DFT results

C$_{10}$H$_{5}$ClO$_{3}$ (space group P$\bar{1}$, #2) by r²SCAN+rVV10 -> average electron effective mass 5.60 m0
CdO (space group P63/m) by DFT (r2SCAN) -> average electron effective mass 0.17 m0 [observed: CdO (Fm-3m): electron mass 0.3 m_e]
KTl3Mo2O8 (space group P-3m1) by DFT (r2SCAN) -> average electron effective mass 1.70 m0
Na2AlCoO4 (space group P2/m) by DFT (PBEsol) -> average electron effective mass 0.99 m0
La7HgBr12 (space group R-3) by r²SCAN+rVV10 -> average electron effective mass 0.42 m0
Ba2BiI (space group R-3m) by DFT (PBEsol) -> average electron effective mass 0.35 m0
Cs3Y(PO4)2 (space group P21) by DFT (r2SCAN) -> average electron effective mass 0.52 m0
CaSr$_{2}$BaS$_{4}$ (space group P2/m, #10) by DFT (r2SCAN) (remark: doubtful) -> average electron effective mass 0.43 m0
V$_{3}$TiO$_{9}$ (space group Cc, #9) by r²SCAN+U -> average electron effective mass 1.20 m0
ordered Ca$_{2}$Ge$_{0.5}$Si$_{0.5}$ (space group R$\bar{3}$m, #166) by DFT (r2SCAN) -> average electron effective mass 0.49 m0
BaNd2Mo4O16 (space group C2/c) by DFT (r2SCAN) -> average electron effective mass 13.00 m0
Ca$_{2}$Ba$_{2}$As$_{2}$O (space group I4/mmm, #139) by DFT (PBEsol) -> average electron effective mass 0.14 m0